Simulation summary

BaAg2Si (space group P63/mmc) / PET-MAD-S 1.6 (machine-learned potential) / G$_{Hill}$ 20.50 GPa / Young's modulus (Voigt–Reuss–Hill average) 53.54 GPa / c$_{11}$ 90.60 GPa / c$_{12}$ 42.96 GPa / c$_{13}$ 23.65 GPa / c$_{33}$ 64.21 GPa
monoclinic CaMnTi(PO$_{4}$)$_{3}$ (space group Cc, No. 9), at 300 K / r2SCAN+U / lattice thermal conductivity along the c axis within a single 100 nm grain 1.4 W/m-K
orthorhombic Nb$_{3}$SiN(110) surface (space group Cmcm, No. 63), 9.4 Å film / HSE06 / work function 3.8 eV
Nb<sub>2</sub>PuRb<sub>3</sub>O<sub>8</sub> (space group P-3m1) / r2SCAN+U / E$_{f}$ -2.8 eV atom⁻¹
Rh7Ir3 (space group C2/m) / r2SCAN / spectral extent of optical hyperbolicity 0.00 eV / mean ε2 over 800–2500 nm (interband only, no Drude term) 63
rhombohedral Cu$_{8}$In$_{3}$Sn (space group R3m, No. 160) / r2SCAN / density of states at the Fermi level 0.19 per eV per atom
cubic MnCo (space group Pm$\bar{3}$m, No. 221) / r2SCAN / modulus of elasticity in shear 119 GPa / E 300 GPa / negative ratio of transverse to axial strain 0.26 / density 8.25 g/cc / modulus of hydrostatic compression 206 GPa / universal anisotropy index A^U 0.28
monoclinic WNi$_{4}$Pt$_{3}$ (space group C2/m, No. 12) / r2SCAN / W 5d PDOS at E$_{F}$ (states/eV/W atom) 0.75 / Ni 3d PDOS at E$_{F}$ (states/eV/Ni atom) 0.75 / Pt 5d PDOS at E$_{F}$ (states/eV/Pt atom) 0.51
romarchite (SnO), indium–vacancy complex ($\mathrm{In_{Sn}}$–$\mathrm{V_{O}}$) / HSE06 / net spin moment at charge +1 0 μB / net spin moment at charge -1 0 μB
rhombohedral SrCdAsI (space group R$\bar{3}$m, No. 166), +2% biaxial strain in the (0001) plane, other dimensions held / PET-OMat-S+D3(BJ) (machine-learned potential) (remark: without LO-TO splitting) / highest phonon wavenumber at q = 0 (without LO–TO splitting) 171 1/cm
tetragonal ScAu$_{3}$(110) surface (space group I4/mmm, No. 139) / r2SCAN / work function 4.4 eV
rhombohedral Ag$_{5}$Mg (space group R32, No. 155) / PBEsol / electronic density of states near the Fermi level (within about 0.2 eV) 0.282 states/eV per atom
tetragonal Sr$_{2}$Pd$_{4}$SnSi$_{3}$ (space group P$\bar{4}$m2, No. 115) / r2SCAN / mean atoms-in-molecules (AIM) charge on Sr 1.40 e / mean atoms-in-molecules (AIM) charge on Pd -0.88 e / mean atoms-in-molecules (AIM) charge on Sn 0.31 e / mean atoms-in-molecules (AIM) charge on Si 0.13 e
triclinic C$_{21}$H$_{14}$FIO$_{2}$S (space group P$\bar{1}$, No. 2) / r2SCAN+rVV10 / average volume per atom 11 Å3/atom
Cu$_{2}$Zn$_{0.667}$Mg$_{0.333}$SiSe$_{4}$ (space group Pmn2$_{1}$, No. 31), random alloy / HSE06 / theoretical energy gap 1.8 eV
LaYRu2Si2 (space group P4mm) / r2SCAN / L* value 74 / CIELAB red-green coordinate a* -2 / b* value 4 / CIELAB chroma C* 5